r²SCAN predicts that Sc₃RuGe₃ (#12) has an interband ε_2 at 3 eV of 15 and an interband ε_2 at 5 eV of 10.
r2SCAN+rVV10 gives ScGaI₄ (#12) a b-axis electron effective mass of 0.49 m₀ and a m_e* (28° from c*) of 27 m₀.
r2SCAN+rVV10 predicts that Ca3SbAs (Pmmn) has an energy above hull (E_hull) of 6 meV per atom, an E_coh of 3.80 eV atom⁻¹, a calculated density of 3.55 g cm⁻³ and a ΔE_f with SOC of -1.297 eV atom⁻¹.
HSE06+D3(BJ) gives Hf₂ZrS₂Se₄ (#12) (-3% (001) biaxial strain, out-of-plane dimension fixed) a calculated E_gap of 0.48 eV.
r2SCAN with HSE06 band edges gives Va_Ti in Pb₃ZrTi₂O₉ (#8) (2a position (0.65, 0, 0.17), optimal growth conditions for forming this defect) (remark: further charges may be stable) an E_f(q = +1, E_F = E_VBM) of 4.81 eV, an E_f(q = 0, E_F = E_VBM) of 5.10 eV, an E_f(q = -1, E_F = E_VBM) of 5.95 eV, an E_f(q = -2, E_F = E_VBM) of 6.55 eV and an E_f(q = -4, E_F = E_VBM) of 7.29 eV.
r²SCAN gives SmAsO4 (I41/a) (at 600 K) a phonon frequency below which 50% of the heat is carried of 70 cm-1 and a phonon frequency below which 90% of the heat is carried of 208 cm-1.
r²SCAN predicts that InSb(P₂O₇)₂ (#33) has an effective mass of holes in the a direction of 6.9 m₀ and an effective mass of holes in the b direction of 29 m₀.
r2SCAN+rVV10 predicts that Pmc21 AlGaN2(010) [wurtzite (10-10)] on R-3m CuGaO2(11-20) has an ideal work of separation of 2.72 J m⁻², a shortest nearest-neighbour distance across the interface of 1.86 Å and an interface dipole of 0.78 eV.